1. AgP₃S₆ (P2/c, No. 13), hole carriers: HSE06+SOC thermopower at 900 K for a doping level of 1e+18 cm⁻³ 766 uV/K, thermopower at 900 K for a doping level of 1e+19 cm⁻³ 567 uV/K, thermopower at 900 K for a doping level of 1e+20 cm⁻³ 369 uV/K, thermopower at 900 K for a doping level of 1e+21 cm⁻³ 174 uV/K
2. I4/mmm Sr2TiO4(001) on P63/mmc SrAgP(10-10): r2SCAN+rVV10 work of separation 0.60 J m⁻², shortest distance across the interface 2.26 Å, dipole potential step across the interface -1.29 eV
3. rhombohedral Bi₄Se₃ (0001) contact to orthorhombic Ca₂SnO₄ (010): r2SCAN+rVV10 with HSE06 band edges (remark: this method failed a lab check: a barrier's change between two metals on one substrate) electron injection barrier 1.66 eV, hole injection barrier 2.82 eV
4. MnCoIn (I4mm, No. 107): PBEsol compression modulus 125 GPa
5. MnNiAs₆ (C2/m, No. 12): r2SCAN density of states at the Fermi level 0.42 per eV per atom
6. Hf₂Te₃ (C2/m, No. 12): r2SCAN+rVV10 mean Bader basin volume V_Bader of Hf 15.7 Å³, mean Bader basin volume V_Bader of Te 35.3 Å³
7. Ti₂InN MAX phase: r2SCAN compression modulus 151 GPa
8. MgAl₂Se₄ (R3̄m, No. 166), fluorine replacing selenium, Wyckoff 6c, x = 0, y = 0, z = 0.3: r2SCAN+rVV10 with HSE06 band edges number of unpaired spins in charge state +1 0.00, number of unpaired spins in charge state 0 1, number of unpaired spins in charge state -1 0.00
9. amorphous Al65P24B11 oxide: r2SCAN+rVV10 (remark: a learned potential made the glass; this method failed its lab check; its conductivities tend to be low) thermal conductivity (Allen-Feldman, 100 K) 0.447 W m-1 K-1, thermal conductivity (Allen-Feldman, 150 K) 0.651 W m-1 K-1, thermal conductivity (Allen-Feldman, 200 K) 0.802 W m-1 K-1, thermal conductivity (Allen-Feldman, 250 K) 0.912 W m-1 K-1, thermal conductivity (Allen-Feldman, 400 K) 1.10 W m-1 K-1, thermal conductivity (Allen-Feldman, 500 K) 1.17 W m-1 K-1
10. antiperovskite La3AlN (Pm-3m): PET-OMAD-S (machine-learned potential) heat of formation -0.73 eV/atom
11. In₂Ga₄Te₃S₃, bismuth replacing tellurium (next to 3 Ga) in a sheet, 1 out of 9: PBEsol+D3 (remark: doubtful: it includes the strain energy of another functional's geometry) substitutional energy 1.26 eV
12. Ba₂CaGeTe₄ (P2/m, No. 10): SevenNet-l3i5 (machine-learned potential) heat of formation -1.28 eV/atom
13. ScAg3Au (Cm): r2SCAN partial DOS of Sc 3d states at E_F per eV and Sc atom 0.83, partial DOS of Ag 4d states at E_F per eV and Ag atom 0.031, partial DOS of Au 5d states at E_F per eV and Au atom 0.047
14. BaAgVTe₃ (P2₁/m, No. 11): r2SCAN+rVV10 logarithmic volume derivative of the magnetic moment 0.48, modulus of hydrostatic compression 40.7 GPa
15. B1 SiC: TPSS electronic DOS in a window of about ±0.2 eV centered on the Fermi energy 0.132 states/eV per atom
16. Ba2Cu2SeSF2 (P4mm): r2SCAN specific heat at constant volume at 298 K 0.344 J g⁻¹ K⁻¹
17. La₃AgAl₃Sn₂ (P6̄2m, No. 189), Sn-119 Mossbauer data: r2SCAN Sn IS vs. CaSnO₃ or SnO₂ 1.97 mm/s, Sn Mössbauer ΔE_Q 1.69 mm/s, electric field gradient V_zz at Sn -20.4 ×10²¹ V/m², EFG asymmetry (Sn) 0.00
18. Co2AlSi (P4/mmm): r2SCAN average interband dielectric loss factor ε″ over the 800–2500 nm band 7.0
19. Mg3ZnSi2O8 (Cm), +1% uniaxial strain along [001]: rigid-ion Morse (force field) lowest optical-branch frequency at the BZ center (negative for an imaginary mode) 69.53 1/cm
20. TlSrVO₄ (P2₁2₁2₁, No. 19): r2SCAN static dielectric constant 16.3
21. SnSi₃ (P4̄m2, No. 115), neutral tin-on-silicon antisite (site 3 of 5), tin-rich, 24 atoms/cell: rSCAN (remark: doubtful: it includes the strain energy of another functional's geometry) defect formation energy 0.52 eV
22. B₄O₃N₂ (P31m, No. 157), (21̄1̄1) surface plane: r2SCAN (remark: may be polar) surface energy per unit area 1.65 J m⁻²
23. Ba₂CoAgN (P4/mmm, No. 123): r2SCAN modulus of elasticity in shear 27.8 GPa, elastic modulus 71.2 GPa, lateral contraction ratio ν 0.28, volumetric mass density 6.25 g/cm³, modulus of hydrostatic compression 52.5 GPa, universal elastic anisotropy (A_U) 2.0
24. MnGeSe₃ (R3̄, No. 148), 300 K: r2SCAN+rVV10 median MFP of heat-carrying phonons 36 nm, thermal-conductivity-weighted median phonon group velocity 2.0 km/s, median phonon scattering time for heat-carrying modes 15 ps
25. a-Se-Sb-Te (5 at.% Sb and 5 at.% Te, balance Se): r2SCAN+rVV10 (remark: a learned potential made the glass) gravimetric density 4.450 g/cm³, Young's modulus E 14.020 GPa, average coordination number 2.080, mean bond length ⟨d⟩ 2.430 Å, ΔE_form 0.067 eV/atom
26. Rb₂Al₂Sb₂O₇ (P3̄m1, No. 164): r2SCAN+rVV10 modulus of elasticity in shear 28 GPa, elastic modulus 71 GPa
27. amorphous tantalum aluminum oxide (Ta₀.₈₇Al₀.₁₃O₂.₃₇): r2SCAN+rVV10 (remark: a learned potential made the glass) gravimetric density 7.095 g/cm³, Young's modulus E 88.295 GPa, average cation coordination 5.372, mean bond length ⟨d⟩ 1.937 Å, ΔE_form -3.033 eV/atom
28. LuMoO₄Br (P1̄, No. 2), (010) surface plane, outermost layer OBr, subsurface LuO, from the bulk band edges: r2SCAN surface IP 6.81 eV
29. Ta₃Nb₃Pt₂ (R32, No. 155): r2SCAN mean atomic volume 17.3 A^3/atom
30. SnBr₂ (C2/m, No. 12), under uniaxial strain of +1.5% in the [100] direction: LDA (remark: without LO-TO splitting) highest-frequency Γ mode without LO–TO splitting 160 1/cm
31. InAs₀.₂₄₄P₀.₇₅₆ (F4̄3m, No. 216), randomly substituted solid solution: r2SCAN+rVV10 average In–P bond length 2.55 Å, average In–As bond length 2.62 Å
32. Be5Te3Se2 (I-4m2), holes: r2SCAN+SOC thermopower at 300 K for a doping level of 1e+18 cm⁻³ 378 uV/K, thermopower at 300 K for a doping level of 1e+19 cm⁻³ 197 uV/K, thermopower at 300 K for a doping level of 1e+20 cm⁻³ 88 uV/K, thermopower at 300 K for a doping level of 1e+21 cm⁻³ 35 uV/K